Q: What does r2SCAN meta-GGA give for La2ZnO4 [Pnma, orthorhombic]?
A: The bulk modulus is 94 GPa.